| Formula | Space group | Method | Conduction-band effective mass [m0] |
|---|---|---|---|
| triclinic C₆H₂₄F₂N₁₂O₁₀P₂ | P1 | r2SCAN+rVV10 | 14.00 |
| trigonal MoTl₃Li₂F₉ | P-3m1 | r2SCAN+U | 22.00 |